Computed values

| Compound | Symmetry | Theory | Result |
|---|---|---|---|
| Sc2Rh4GaAl | P4/mmm | DFT (r2SCAN) | unit cell volume 118.2 Å³; number of atoms in the cell 8 |
| Y2Li2MgSn | P-6m2 | DFT (LDA) | conventional cell volume 137.2 Å³; number of atoms in the cell 6 |